First-principles data

Formula, Symmetry, System, Theory, Remark, Result
C15 TaCo2, Fd-3m, -, PBEsol+DMFT, -, electronic heat capacity coefficient γ 19.485 mJ/(mol K²)
Ta3W2Mo, P4/mmm, -, PBEsol+DMFT, -, electronic heat capacity coefficient γ 10.878 mJ/(mol K²)
rhombohedral Bi₂InTe₄, "R3̄m, rhombohedral", -, "r2SCAN+rVV10, harmonic, at constant volume", -, harmonic heat capacity at 298 K by r2SCAN 172.2 J/(mol K)
La8PbBi5, I-4, -, "ab initio molecular dynamics (r2SCAN+rVV10, at a learned potential's melting point)", -, "heat of fusion by ab initio dynamics 340 kJ/mol; change of volume on melting 4.9 %; volume of the crystal at the calculated melting point, by ab initio dynamics 36.93 Å³ per atom; density of the melt at the calculated melting point, by ab initio dynamics 7.24 g/cm³; mean diffusion coefficient of the melt's atoms at the calculated melting point, by ab initio dynamics 1.0 10⁻⁵ cm²/s; density of states at the Fermi level of the melt at the calculated melting point, by ab initio dynamics 0.80 per eV and atom"
hexagonal CaAu₂, "P6/mmm, hexagonal", -, r2SCAN, -, energy above hull 17 meV/atom; cohesive energy 3.72 eV/atom; states at Fermi level 0.31 per eV per atom; unenhanced Sommerfeld coefficient 2.22 mJ/(mol K²); density 10.64 g/cm³; formation energy with spin-orbit coupling -0.742 eV/atom
tetragonal ScRh₄In₃, "I4/mmm, tetragonal", -, "ab initio molecular dynamics (r2SCAN, at a learned potential's melting point)", -, "heat of fusion by ab initio dynamics 282.4 kJ/mol; change of volume on melting 12.3 %; volume of the crystal at the calculated melting point, by ab initio dynamics 17.58 Å³ per atom; density of the melt at the calculated melting point, by ab initio dynamics 8.42 g/cm³; mean diffusion coefficient of the melt's atoms at the calculated melting point, by ab initio dynamics 2.2 10⁻⁵ cm²/s; density of states at the Fermi level of the melt at the calculated melting point, by ab initio dynamics 0.68 per eV and atom"
a-Zr₂₀.₇Ti₁₂.₇O₆₆.₇, -, -, r2SCAN+rVV10, a learned potential made the glass, vibrational entropy at 300 K 2.15 k_B per atom; zero-point energy 71.0 meV/atom
trigonal HfNbS₄, "P3̄m1, trigonal", +0.8% axial strain in the [11̄00] direction, PBEsol+DMFT, -, electronic heat capacity coefficient γ 7.524 mJ/(mol K²)
monoclinic MnPd₈Au₂, "C2/m, monoclinic", -, r2SCAN, -, energy above hull 2 meV/atom; cohesive energy 4.08 eV/atom; states at Fermi level 0.79 per eV per atom; unenhanced Sommerfeld coefficient 20.5 mJ/(mol K²); density 12.76 g/cm³; formation energy with spin-orbit coupling -0.185 eV/atom
tetragonal LiAg₂VO₄, "I4̄, tetragonal", -, r2SCAN, -, vibrational entropy (50 K) 40.8 J/(mol K); vibrational entropy (100 K) 85.6 J/(mol K); vibrational entropy (200 K) 160.0 J/(mol K); vibrational entropy (298 K) 216.8 J/(mol K); vibrational entropy (600 K) 338.4 J/(mol K); vibrational entropy (1000 K) 435.2 J/(mol K)
rhombohedral Ca₂Pt₆AlB, "R3̄m, rhombohedral", -, r2SCAN, -, energy above hull 91 meV/atom; cohesive energy 5.67 eV/atom; states at Fermi level 0.38 per eV per atom; unenhanced Sommerfeld coefficient 9.0 mJ/(mol K²); density 12.13 g/cm³; formation energy with spin-orbit coupling -0.828 eV/atom
cubic CuGaSn, "F4̄3m, cubic", -, PBEsol, -, lowest optical phonon at the zone centre (negative if imaginary) 128.8 cm⁻¹; mean linear thermal expansion coefficient at 300 K 18.04 10⁻⁶/K; mean Grüneisen parameter at 300 K 1.991; heat capacity at constant pressure at 300 K 75.51 J/(mol K); entropy at 298.15 K 122.58 J/(mol K)
orthorhombic BaNi₂Si, "Pmmn, orthorhombic", -, PBEsol+DMFT, -, electronic heat capacity coefficient γ 4.948 mJ/(mol K²)
CuSnAs2, Pmn21, -, r2SCAN, -, energy above hull 74 meV/atom; cohesive energy 3.23 eV/atom; states at Fermi level 0.44 per eV per atom; unenhanced Sommerfeld coefficient 4.16 mJ/(mol K²); density 5.81 g/cm³; formation energy with spin-orbit coupling -0.002 eV/atom
rhombohedral Pt₃AuSi₆, "R3̄m, rhombohedral", -, r2SCAN, -, energy above hull 36 meV/atom; cohesive energy 5.23 eV/atom; states at Fermi level 0.16 per eV per atom; unenhanced Sommerfeld coefficient 3.9 mJ/(mol K²); density 9.61 g/cm³; formation energy with spin-orbit coupling -0.382 eV/atom
Cu2Br3, Cc, -, r2SCAN+rVV10, -, energy above hull 21 meV/atom; cohesive energy 2.93 eV/atom; states at Fermi level 0.97 per eV per atom; unenhanced Sommerfeld coefficient 11.40 mJ/(mol K²); density 5.03 g/cm³